When InGa2AlS6 in C2/c is calculated with r2SCAN+SOC, the undoped electrical conductivity over relaxation time along the best-conducting direction at 900 K is 0.00029 ×10¹⁸ per Ω m s, the undoped electrical conductivity over relaxation time along the second principal axis at 900 K is 0.00024 ×10¹⁸ per Ω m s and the electrical conductivity divided by relaxation time (undoped, third-best conducting axis, 900 K) is 0.00019 ×10¹⁸ per Ω m s.
When Ge2SiS6 in Ibam is calculated with r2SCAN+SOC, the undoped conductivity σ along lattice vector a divided by scattering time τ at 900 K is 3.5e-05 ×10¹⁸ per Ω m s, the relaxation-time-normalized electrical conductivity of the undoped crystal parallel to the b axis at 900 K is 9.1e-06 ×10¹⁸ per Ω m s and the conductivity-to-relaxation-time ratio (undoped, c direction, 900 K) is 7.9e-05 ×10¹⁸ per Ω m s.